crystal; symmetry; functional; net spin moment [μB/atom]
orthorhombic BaY2SnSe6; Pnma; DFT-r2SCAN; 0.0
monoclinic Ac4Si2AsO8Br; P21/m; r2SCAN+rVV10; 0.0
tetragonal NaGdOSe; I-4m2; DFT-r2SCAN; 0.0
AcNp2O8; Cm; r2SCAN+U; 0.1
LiGdNiGe; F-43m; DFT-r2SCAN; 0.0
monoclinic Tl3VCl7; Cm; r2SCAN+U+rVV10; 0.1
Li4BiNb3O12; R3; DFT-r2SCAN; 0.0
monoclinic Rh6Sn5Bi; P21/m; DFT-r2SCAN; 0.0
rhombohedral RaEuTe2; R-3m; r2SCAN+rVV10; 1.8
triclinic Bi2CuCoO6; P1; r2SCAN+U+rVV10; 0.0
tetragonal Hf5Mn4Zn; P4/mmm; DFT-r2SCAN; 0.5
SrLaCrO4; I4mm; r2SCAN+U; 0.0